C17H17N3OS in P-1 / r2SCAN+rVV10 / mean Bader charge on carbon atoms 0.18 e / mean Bader charge on hydrogen atoms 0.07 e / mean Bader charge on oxygen atoms -1.25 e / mean Bader charge on nitrogen atoms -1.02 e / mean Bader charge on sulfur atoms 0.21 e
MnFe3Cr2(PO4)6 in P1 / r2SCAN+U / mean Bader charge on manganese atoms 1.97 e / mean Bader charge on iron atoms 2.04 e / mean Bader charge on chromium atoms 2.00 e / mean Bader charge on phosphorus atoms 3.90 e / mean Bader charge on oxygen atoms -1.48 e
manganese zirconium selenide MnZr2Se4 in C2/m / r²SCAN / mean Bader charge on manganese atoms 1.08 e / mean Bader charge on zirconium atoms 1.80 e / mean Bader charge on selenium atoms -1.17 e
Ba9Y2Si6O24 in R-3 / r²SCAN / mean Bader charge on barium atoms 1.61 e / mean Bader charge on yttrium atoms 2.26 e / mean Bader charge on silicon atoms 3.29 e / mean Bader charge on oxygen atoms -1.62 e
Pb4GeS5 in I4 / r2SCAN+rVV10 / mean Bader charge on lead atoms 1.05 e / mean Bader charge on germanium atoms 0.87 e / mean Bader charge on sulfur atoms -1.02 e
barium palladium arsenide BaPd4As2 in Cmmm / r²SCAN / mean Bader charge on barium atoms 1.37 e / mean Bader charge on palladium atoms -0.21 e / mean Bader charge on arsenic atoms -0.27 e
Bi2Cu2InO4Se2 in I4/mmm / r2SCAN+rVV10 / mean Bader charge on bismuth atoms 1.81 e / mean Bader charge on copper atoms 0.42 e / mean Bader charge on indium atoms 2.02 e / mean Bader charge on oxygen atoms -1.25 e / mean Bader charge on selenium atoms -0.74 e
Nd4Ni3O8 in I4/mmm / r2SCAN+U / mean Bader charge on neodymium atoms 2.15 e / mean Bader charge on nickel atoms 0.80 e / mean Bader charge on oxygen atoms -1.37 e